Calculated properties

C9H10AgNO2 (P21)
functional: r2SCAN+rVV10
average electron effective mass: 4.20 m₀